First-principles data

Calculations on a Ti3Pt electrode on amorphous ZrO2 with r²SCAN with HSE06 band edges (remark: a learned potential made the glass; doubtful) yield a hole injection barrier of 4.104 eV. With r²SCAN, we obtain for intermetallic HfCoCuGa in F-43m a cell volume per atom of 14.2 A^3/atom. Calculations on intermetallic In2Sn2Bi in I4/mmm with r²SCAN+rVV10 yield a (ρλ)_max (worst transport axis) of 13.6 ×10⁻¹⁶ Ω m². With r²SCAN+rVV10, we obtain for C16H16Cl2N4O6 in P-1 an elastic modulus c11 of 24.1 GPa, an elastic modulus c12 of 15.6 GPa, an elastic modulus c13 of 12.0 GPa, an elastic modulus c22 of 29.9 GPa, an elastic modulus c23 of 11.1 GPa and an elastic modulus c33 of 28.1 GPa. Calculations on Na4IrO4 (sodium iridium oxide) in I4/m with r²SCAN and HSE06 yield an ε∞ of 3.52, an ionic permittivity of 4.36, an index of refraction of 1.87, a birefringence of 0.328, a reflectance R (hν < Eg) of 0.093 and an electronic polarizability volume of 12.9 Å³ per formula unit. Calculations on La2CuAl6Si4 (lanthanum copper aluminum silicide) in R-3m with r²SCAN yield a free-carrier plasma frequency of 3.62 eV, a root-mean-square Fermi velocity of 6.57 ×10⁵ m/s, a product of electrical resistivity ρ and carrier mean free path λ of 25.3 ×10⁻¹⁶ Ω m², a smallest principal plasma frequency of 1.71 eV, a ħω_p (max) of 4.27 eV and a resistivity × MFP along the best axis of 18.4 ×10⁻¹⁶ Ω m². Calculations on intermetallic Ca2Y3Mg2 in Cmmm with r²SCAN yield an average QTAIM charge of Ca of 0.89 e and an average QTAIM charge of Mg of -1.42 e. With HSE, we obtain for La4N2SeS2 in C2/m a computed band gap Eg of 1.67 eV.